We ran r2SCAN meta-GGA on MgGa3Al (No. 64) and found that its CIELAB lightness L* is 93, its CIE 1976 a* coordinate is 0.00, its b* value is -1 and its chroma (C*_ab) is 1. We ran r2SCAN meta-GGA on V4GaSiC2 (P-6m2) and found that its CIELAB lightness L* is 74, its CIE 1976 a* coordinate is 1, its b* value is -2 and its chroma (C*_ab) is 3. When YZr2Pb (No. 63) is calculated with r2SCAN meta-GGA, the CIELAB lightness L* is 77, the CIE 1976 a* coordinate is -4, the b* value is 5 and the chroma (C*_ab) is 6. When Ho2Au2Sn (No. 136) is calculated with r2SCAN meta-GGA, the CIELAB lightness L* is 82, the CIE 1976 a* coordinate is -1, the b* value is 3 and the chroma (C*_ab) is 3. When Y3Co2B2N3 (I4/mmm) is calculated with r2SCAN meta-GGA, the CIELAB lightness L* is 67, the CIE 1976 a* coordinate is 0.00, the b* value is 3 and the chroma (C*_ab) is 3. When Sn3Te (No. 123) is calculated with r2SCAN+rVV10, the CIELAB lightness L* is 91, the CIE 1976 a* coordinate is 0.00, the b* value is -1 and the chroma (C*_ab) is 1. When Y4AuTe3 (No. 65) is calculated with r2SCAN+rVV10, the CIELAB lightness L* is 61, the CIE 1976 a* coordinate is 3, the b* value is 3 and the chroma (C*_ab) is 4. We ran r2SCAN meta-GGA on Mg4Rh7Sb6 (No. 229) and found that its CIELAB lightness L* is 79, its CIE 1976 a* coordinate is -1, its b* value is 3 and its chroma (C*_ab) is 3. When AuSc6S4 (No. 63) is calculated with r2SCAN meta-GGA, the CIELAB lightness L* is 75, the CIE 1976 a* coordinate is 2, the b* value is 14 and the chroma (C*_ab) is 14. We ran r2SCAN meta-GGA on ScZr2Al (No. 63) and found that its CIELAB lightness L* is 79, its CIE 1976 a* coordinate is -1, its b* value is 1 and its chroma (C*_ab) is 2. When NdNiAl (No. 189) is calculated with r2SCAN meta-GGA, the CIELAB lightness L* is 80, the CIE 1976 a* coordinate is -2, the b* value is 2 and the chroma (C*_ab) is 3. When BaPdSb3 (Cmcm) is calculated with r2SCAN+rVV10, the CIELAB lightness L* is 78, the CIE 1976 a* coordinate is 1, the b* value is 2 and the chroma (C*_ab) is 2. When HfZr3C2Sb2 (No. 156) is calculated with r2SCAN meta-GGA, the CIELAB lightness L* is 77, the CIE 1976 a* coordinate is 5, the b* value is 6 and the chroma (C*_ab) is 8. When MgPd6P (R-3) is calculated with r2SCAN meta-GGA, the CIELAB lightness L* is 77, the CIE 1976 a* coordinate is 2, the b* value is 6 and the chroma (C*_ab) is 6. When NaLaCu2P2 (P-3m1) is calculated with r2SCAN meta-GGA, the CIELAB lightness L* is 67, the CIE 1976 a* coordinate is 7, the b* value is 6 and the chroma (C*_ab) is 9. When SrLa2Te3 (No. 71) is calculated with r2SCAN+rVV10, the CIELAB lightness L* is 40, the CIE 1976 a* coordinate is 17, the b* value is -11 and the chroma (C*_ab) is 21. When Ni9CuAl2 (No. 123) is calculated with r2SCAN meta-GGA, the CIELAB lightness L* is 84, the CIE 1976 a* coordinate is -1, the b* value is 1 and the chroma (C*_ab) is 1. When Ti5NbC3 (No. 12) is calculated with r2SCAN meta-GGA, the CIELAB lightness L* is 73 and the b* value is 0.00. We ran r2SCAN meta-GGA on Ca3Pd7Ga2 (No. 166) and found that its CIELAB lightness L* is 81, its CIE 1976 a* coordinate is 0.00, its b* value is 5 and its chroma (C*_ab) is 5. We ran r2SCAN meta-GGA on Ca2Au3Ga4Sn (No. 115) and found that its CIELAB lightness L* is 80, its CIE 1976 a* coordinate is -3, its b* value is 3 and its chroma (C*_ab) is 4. We ran r2SCAN meta-GGA on ScHfNiRh (No. 216) and found that its CIELAB lightness L* is 67, its CIE 1976 a* coordinate is 5, its b* value is 5 and its chroma (C*_ab) is 8. We ran r2SCAN meta-GGA on Sr3MgAl8 (No. 160) and found that its CIELAB lightness L* is 83, its CIE 1976 a* coordinate is -1, its b* value is 0.00 and its chroma (C*_ab) is 1. When CaHfTiPt2 (I-4m2) is calculated with r2SCAN meta-GGA, the CIELAB lightness L* is 73, the CIE 1976 a* coordinate is -4, the b* value is 7 and the chroma (C*_ab) is 8. We ran r2SCAN meta-GGA on ScGaAl2 (P4/mmm) and found that its CIELAB lightness L* is 84, its CIE 1976 a* coordinate is -3, its b* value is -2 and its chroma (C*_ab) is 3.